| compound | symmetry | functional | result |
|---|---|---|---|
| rhombohedral AcFe9Si4 | R-3m | DFT-r2SCAN | cell volume V (hexagonal axes, 42 atoms) 575.0 Å³ |
| MnCo | P-6m2 | SevenNet-l3i5 (machine-learned potential) | cell volume V (Z = 1) 20.68 Å³ |